When TiVMo2O8 [P-1] is calculated with r2SCAN+rVV10 (remark: another spin order may be lower), the magnetic moment is 4.43 μB/formula unit.
When Co2ScBa3O9 [P-3m1, trigonal] is calculated with DFT-HSE06 (remark: doubtful: the run may have ended in a false, metastable or unconverged electronic or spin state; another spin order may be lower), the magnetic moment is 3.0 μB/formula unit.
We ran DFT-HSE06 on AsNi2GaO6 [R3] and found that its magnetic moment is 0.00 μB/formula unit.
We ran DFT-r2SCAN on Ti2C [P42/mnm] and found that its magnetic moment is 0.00 μB/formula unit.